Computed values

Within r2SCAN, In2W3O12 (Pbcn) is found to have a volume of the unit cell of 1274 Å³ and a number of formula units Z of 4. Within r2SCAN, monoclinic scandium oxide fluoride is found to have a volume of the unit cell of 137.2 Å³ and a number of formula units Z of 4. Within B3LYP, D022 titanium trialuminide is found to have a volume of the unit cell (Z = 2) of 127.7 Å³. S₄Sn₃Te₂ (C2/m) was studied in r2SCAN+D3(BJ), where its volume of the unit cell equals 491.0 Å³, its number of atoms in the cell equals 18 and its volume per atom equals 27.28 Å³. antifluorite Li2Se (Fm-3m) was studied in PBE+D3, where its volume of the unit cell equals 204.3 Å³, its number of formula units Z equals 4 and its volume per atom equals 17.03 Å³. Within LDA, Ga₃InS₃Se (P3m1) is found to have a volume of the unit cell of 180.2 Å³ and a number of formula units Z of 1. Au₄Ca₃Ga₇ (C2/m) was studied in r2SCAN, where its volume of the unit cell (28 atoms) equals 547.7 Å³. Ga₁₀Ni₃Pt₂ (R3̄m) was studied in r2SCAN, where its volume of the unit cell (hexagonal axes, Z = 3) equals 713.2 Å³ and its volume per atom equals 15.85 Å³. Within r2SCAN+rVV10, PuRb₄Te₈Y₃ (R3̄m) is found to have a volume of the unit cell (hexagonal axes, Z = 3) of 1788 Å³. elemental selenium (P2₁) was studied in PET-OMAD-S+D3(BJ) (machine-learned potential) (remark: doubtful), where its volume of the unit cell (4 atoms) equals 94.17 Å³. AgAl₂Sr (P4/mmm) was studied in PBEsol, where its volume of the unit cell equals 85.18 Å³, its number of formula units Z equals 1 and its volume per atom equals 21.30 Å³. LaRhScSi₂ (I4̄m2) was studied in PBEsol, where its volume of the unit cell equals 189.9 Å³ and its number of atoms in the cell equals 10.